When orthorhombic Co3Cu (Pmmn) is calculated with DFT (LDA), the electronic density of states near the Fermi level (within about 0.4 eV) is 1.100 states/eV per atom, the spin polarization ratio near the Fermi energy is -64.20 % and the largest atomic spin magnetic moment is 1.571 μB.
When orthorhombic Y2CrFeIn (Pmmm) (1 + 1 superlattice) is calculated with hybrid DFT (HSE06), the electronic density of states near the Fermi level (within about 0.4 eV) is 0.576 states/eV per atom.
We ran DFT-PBEsol on an As(Si) center (4-fold site) in tetragonal Ba2MgAu4Si3 (P-4m2) (1 in 12) and found that its electronic density of states near the Fermi level (within about 0.4 eV) is 0.427 states/eV per atom.
We ran WC on rhombohedral Cu6Se3SCl4 (R3) and found that its electronic density of states near the Fermi level (within about 0.4 eV) is 0.864 states/eV per atom.
When hexagonal CaMg6La (P-6m2) is calculated with EV93, the electronic density of states near the Fermi level (within about 0.4 eV) is 0.745 states/eV per atom.
When Ba2IrPtGe (P4/nmm) is calculated with HSEsol, the electronic density of states near the Fermi level (within about 0.4 eV) is 0.315 states/eV per atom.
When tetragonal YIrAl4Si2 (P4/mmm) is calculated with r²SCAN+rVV10, the electronic density of states near the Fermi level (within about 0.4 eV) is 0.276 states/eV per atom.
We ran DFT (r2SCAN) on orthorhombic W2IrRh3Al2 (Fmm2) and found that its electronic density of states near the Fermi level (within about 0.4 eV) is 0.314 states/eV per atom.